D022 InPd<sub>3</sub> by SOGGA -> volume of the unit cell (Z = 2) 123.7 Å³